| compound | symmetry | system | expt. | functional | remark | result |
|---|---|---|---|---|---|---|
| (010)-oriented Sr2GeO4 surface | Fddd, No. 70 | 7.8 Å thin film | - | r²SCAN | - | surface electron affinity (EA) 2.55 eV |
| BaTi2O5 | C2/m | - | - | r²SCAN | - | hole effective mass along [010] 1.9 m₀; effective mass of holes in the c direction 6.2 m₀ |
| CsCl-type HgCa | Pm-3m, No. 221 | - | band gap = 0 eV (B2 (CsCl type), a metal, no gap) | r²SCAN | - | calculated E_g 0.00 eV |
| AuCu3-type Pd3Mg | - | - | - | r²SCAN | - | formation energy per atom -0.46 eV per atom |
| Sr2Ir3AgGa4 | P-4m2 | - | - | r²SCAN | - | g(E_F) 0.44 per eV per atom |
| GaAgTe2 | P-4m2, No. 115 | at T = 300 K | GaAgTe2 (chalcopyrite, I-42d): thermal conductivity = 1 W/(m K) (300 K) | r2SCAN+rVV10 | - | a-axis lattice thermal conductivity 2.5 W/m·K; lattice thermal conductivity κ_l in the b direction 2.5 W/m·K; c-axis lattice thermal conductivity 1.6 W/m·K |
| RhIr4Nb5 | P4/mmm, No. 123 | - | - | GGA-PBEsol | - | formation energy per atom -0.51 eV per atom |
| In8CoCa2 | P4/mmm, No. 123 | - | - | r²SCAN | - | principal component of the electric field gradient at the calcium site 0.37 ×10²¹ V/m²; calcium electric field gradient (EFG) asymmetry parameter 0.00; Ca NQCC (absolute value) 0.366 MHz; highest NQR transition frequency for Ca 0.078 MHz; principal component of the electric field gradient at the cobalt site -0.27 ×10²¹ V/m²; cobalt electric field gradient (EFG) asymmetry parameter 0.00 |
| Ca3RhO6 | R-3 | at 300 K | - | r²SCAN | - | median mean free path of heat carriers 55 nm; median group velocity of heat-carrying phonons 3.2 km s⁻¹; τ_median of heat-conducting phonons 15 ps |
| AgPd8Ca3 | R3m, No. 160 | - | - | r²SCAN | - | unscreened Drude plasma energy 3.61 eV; lowest principal unscreened plasma frequency 3.30 eV; lowest plasmon energy ħω_pl 8.87 eV; −Re(ε)/Im(ε) at a wavelength of 633 nm 0.51; solar energy absorption of an opaque layer 37 %; luminous transmittance of a 10 nm thick film 32 % |
| CrTe3 | P2_1/c, No. 14 | - | - | r²SCAN | - | theoretical density 5.87 g/cm3; energy above the lowest-energy combination of other phases -4 meV per atom; cohesive energy of the solid 2.87 eV per atom |
| HgAg2SiS2Se2 | Fmm2, No. 42 | - | - | r²SCAN | - | m_h* (harmonic average over directions) 0.682 m₀ |
| AlAgCa2 | P2_1/m, No. 11 | - | - | r²SCAN | - | Im ε_inter at ħω = 3 eV 3.4; Im ε_inter at ħω = 5 eV 3.4 |
| P63/mmc Ta2AlC(0001) on R-3m RbHoSe2(0001) | - | - | - | r2SCAN+rVV10 | - | shortest interfacial contact distance 3.72 Å; interfacial dipole energy 3.26 eV |
| CaBaN4 | C2, No. 5 | (001) biaxial strain, ε = -3% | - | WC | - | lowest Γ-point phonon frequency excluding acoustic modes (imaginary reported as negative) 124.7 cm⁻¹ |
| (01-1)-oriented V4MgO10 surface | P-1, No. 2 | terminated by VO over O | - | r2SCAN+U | - | Δz of surface V (positive away from the slab center) -0.53 Å; Δz of surface O (positive away from the slab center) 0.14 Å |
| vertical MoS2/BiTeCl heterostructure of monolayers | - | - | - | r2SCAN+rVV10 | - | interface binding energy 12.3 meV/Å^2; interlayer separation 3.30 Å; interface dipole potential step 0.0275 eV |
| In4Au3Ca2Ge2 | Cmmm, No. 65 | - | - | r²SCAN | - | g(E_F) 0.36 per eV per atom |
| 1T-CrS2 | - | - | - | rev-vdW-DF2 | - | magnetic moment per atom 0.69 Bohr magnetons per atom |
| GaAgNi2 | P4/mmm, No. 123 | - | - | r²SCAN | - | intraband plasma frequency 3.61 eV; √⟨v_F²⟩ 5.23 ×10⁵ m/s; ρλ 20.6 ×10⁻¹⁶ Ω m²; min. plasma freq. 3.12 eV; maximum plasma energy ħω_p 4.43 eV; electrical resistivity times electron mean free path (ρ·λ) for transport along the best axis 14.6 ×10⁻¹⁶ Ω m² |
| y-Y2Si2O7 | - | Si-site P, 2e site at (0.71, 0.25, 0.13), most favorable growth conditions for the defect | - | r2SCAN with HSE06 band edges | - | E_form (E_F at midgap) 0.18 eV |
| TiNbAgAl5 | P4/mmm | - | - | GGA-PBEsol | without LO-TO splitting | highest optical phonon frequency at Γ 332 cm⁻¹ |
| GaAlZnNiSc4 | R3m, No. 160 | - | - | PET-OMat-S (machine-learned potential) | without LO-TO splitting | highest optical phonon frequency at Γ 302 cm⁻¹ |
| Sc4PAsBiSb | P2/m, No. 10 | - | - | GGA-PBEsol | - | formation energy per atom -1.16 eV per atom |